{"formula": "Sr6AlIr2O12", "sg": "C2/m", "xc": "r2SCAN", "volume of the conventional unit cell (42 atoms) [Å³]": 564.1, "volume per atom [Å³]": 13.43}
{"formula": "Hf₂VC₃", "sg": "C2/m", "xc": "PET-OMat-S (machine-learned potential)", "unit cell volume [Å³]": 272.9, "number of formula units Z": 4}
{"formula": "TaPbS₂", "sg": "P6₃/mmc", "xc": "PET-OMAD-S (machine-learned potential)", "conventional cell volume (Z = 2) [Å³]": 170.1}
{"formula": "Cu₂CaGeSe₄", "sg": "I-42m", "xc": "PET-MAD-S 1.6 (machine-learned potential)", "conventional cell volume (16 atoms) [Å³]": 383.2}
{"formula": "Cd₂SiGeP₄", "sg": "I-4", "xc": "HSE06", "unit cell volume [Å³]": 349.1, "number of formula units Z": 2}
{"formula": "KYSe₂", "sg": "R-3m", "xc": "r2SCAN+rVV10", "volume of the unit cell (hexagonal axes) [Å³]": 342.6, "number of atoms in the cell": 12}
{"formula": "Zr4Ta4Si3Ge", "sg": "Amm2", "xc": "r2SCAN+D3(BJ)-ATM", "cell volume V (24 atoms) [Å³]": 434.3, "volume per atom [Å³]": 18.10}
{"formula": "Ag₄La₃SbO₄S₄", "sg": "I4mm", "xc": "PBEsol", "cell volume V (Z = 2) [Å³]": 561.9, "volume per atom [Å³]": 17.56}